Compound; Symmetry; Method; Remark; Net magnetic moment [μB/formula unit]
Sc4ZrN4; I4/m; r2SCAN; -; 0.00
monoclinic Na2Sc2NpS6; C2/m; r2SCAN; -; 0.00
monoclinic FeBrCl2; C2/m; r2SCAN+U; -; 0.00
Ca2MgMn2P2O2; I4/mmm; r2SCAN; -; 0.00
Co7Ge; Fm-3m; SCAN+rVV10; -; 11.09
orthorhombic BiScTe3; Fddd; r2SCAN+rVV10; -; 0.00
Sc5CoAg4; P4/mmm; BEEF-vdW; another spin order may be lower; 0.54
Hg3BeTe4; P-43m; r2SCAN+rVV10; -; 0.00